Simulation summary

We ran r2SCAN on FePd8Cu2 (C2/m) and found that its local magnetic moment on Fe is 3.60 μB and its local magnetic moment on Cu is 0.05 μB.
When C14H28Al4B2Br14N4 (P-1) is calculated with r2SCAN+rVV10, the electric field gradient V_zz at B is -2.29 ×10²¹ V/m², the η of the EFG at B is 0.96, the magnitude of C_Q(B) is 2.25 MHz and the highest nuclear quadrupole resonance frequency of boron is 1.28 MHz.